When CdHg₅S₂Se₂Te₂ [#5] is calculated with optB88-vdW (remark: doubtful: it includes the strain energy of another functional's geometry), the enthalpy of mixing ΔH_mix from the Imm2 end members Cd₃SSeTe and Hg₃SSeTe is -6.684 meV per atom.